First-principles data

| Compound | Symmetry | Functional | Result |
|---|---|---|---|
| In5PSb4 | Imm2 | DFT-r2SCAN | unit cell volume (20 atoms) 662.6 Å³; volume per atom 33.13 Å³ |
| famatinite Cu3SbS4 | - | DFT-r2SCAN | unit cell volume 309.9 Å³; number of atoms in the cell 16 |
| AuKO2 | Cmcm | DFT-PBEsol | unit cell volume 307.4 Å³; number of formula units Z 4 |
| Rh4Ni5Fe2 | C2/m | DFT-r2SCAN | unit cell volume 268.6 Å³; number of atoms in the cell 22 |
| VNiTe2 | P-3m1 | DFT-r2SCAN | unit cell volume (Z = 1) 85.00 Å³ |
| Ga2Pt6Ni | C2/m | DFT-r2SCAN | unit cell volume (Z = 2) 263.5 Å³ |
| Sn7Ti3O20 | Amm2 | DFT-r2SCAN | unit cell volume (60 atoms) 697.2 Å³ |
| AlCu2Pt | P-3m1 | RPBE | unit cell volume (Z = 1) 56.93 Å³ |